DFT results

Calculations on Hf1 O6 Rb2 Te1 (No. 225) with r2SCAN meta-GGA yield an energy above hull of 14 meV/atom, a cohesive energy of 4.91 eV/atom, a density of 7.15 g/cm³ and a formation energy with spin-orbit coupling of -2.180 eV/atom. Calculations on At6 Fr2 Na1 Pu1 (No. 225) with r2SCAN+rVV10 (remark: One compound that might be among its lowest competing phases, Na2PuAt6 (structure by analogy, space group P1, with 36 atoms in its primitive cell), went uncalculated, so the energy above the hull may be too low) yield an energy above hull of 24 meV/atom. With r2SCAN meta-GGA, we obtain for CsCaHF2 (P4/mmm) an energy above hull of 3 meV/atom, a cohesive energy of 4.03 eV/atom and a density of 3.77 g/cm³. Calculations on Ba2 O6 Re1 Zn1 (No. 225) with r2SCAN meta-GGA yield an energy above hull of 3 meV/atom, a cohesive energy of 5.41 eV/atom, a density of 7.77 g/cm³ and a formation energy with spin-orbit coupling of -2.398 eV/atom. Calculations on Rb2P2S6 (Immm) with r2SCAN+rVV10 yield an energy above hull of 0.0 meV/atom, a cohesive energy of 3.54 eV/atom and a density of 2.65 g/cm³. With r2SCAN meta-GGA, we obtain for La1 N3 Ta1 (No. 12) an energy above hull of 81 meV/atom, a cohesive energy of 6.60 eV/atom, a density of 7.56 g/cm³ and a formation energy with spin-orbit coupling of -1.348 eV/atom. Calculations on Ca3 O10 Se1 Te2 (No. 4) with r2SCAN meta-GGA yield an energy above hull of 21 meV/atom, a cohesive energy of 4.63 eV/atom, a density of 4.08 g/cm³ and a formation energy with spin-orbit coupling of -2.014 eV/atom. With r2SCAN+rVV10, we obtain for Br4 Cs2 I2 Te1 (No. 139) an energy above hull of 8 meV/atom, a cohesive energy of 2.58 eV/atom, a density of 4.60 g/cm³ and a formation energy with spin-orbit coupling of -1.137 eV/atom.